{"compound": "Y4Ir3Ge", "space_group": "Pmm2", "method": "DFT-r2SCAN", "lowest intraband plasma frequency over all polarization directions [eV]": 1.51, "maximum plasma frequency over all directions [eV]": 3.29, "ħω_p,a [eV]": 3.29, "Drude plasma frequency for E ∥ b [eV]": 2.47, "plasma energy along the c direction [eV]": 1.51, "root mean square Fermi velocity [10⁵ m/s]": 3.29}